SevenNet-l3i5 (machine-learned potential) run on PtCo3Ga4 in R3 finished: volume of the conventional unit cell (hexagonal axes) = 317.7 Å³, number of formula units Z = 3
HSEsol run on Ag16Cd7SnSi8Se24S8 in Cm finished: volume of the conventional unit cell = 3086 Å³, number of formula units Z = 2
r2SCAN+rVV10 run on Mo2SnS2Se4 in P3m1 finished: volume of the conventional unit cell (Z = 1) = 197.4 Å³
r2SCAN run on Ba2Y2O5 in C2/m finished: volume of the conventional unit cell (18 atoms) = 312.7 Å³
r2SCAN run on TaW2Mo5 in I4/mmm finished: volume of the conventional unit cell = 254.8 Å³, number of atoms in the cell = 16
r2SCAN run on Ac2Sn2O7 in Cmc21 finished: volume of the conventional unit cell = 649.4 Å³, number of formula units Z = 4
r2SCAN run on NdCr2Si2 in I4/mmm finished: volume of the conventional unit cell = 179.5 Å³, number of atoms in the cell = 10
SevenNet-0 (machine-learned potential) run on K2UF6 in P-62m finished: volume of the conventional unit cell = 144.6 Å³, number of formula units Z = 1, volume per atom = 16.07 Å³
HISS run on Ga6AlPSb6 in Imm2 finished: volume of the conventional unit cell (Z = 2) = 756.7 Å³
PBEsol run on ordered Cd2Sn0.5Si0.5O4 in P2/m finished: volume of the conventional unit cell = 165.9 Å³, number of atoms in the cell = 14
PBEsol run on ordered Cd0.5Hg0.5Se0.25Te0.75 in P1 finished: volume of the conventional unit cell (16 atoms) = 528.7 Å³
PET-OMat-S (machine-learned potential) run on ordered Sc0.4Al0.4Ga0.2N in R-3m finished: volume of the conventional unit cell (hexagonal axes, 30 atoms) = 298.4 Å³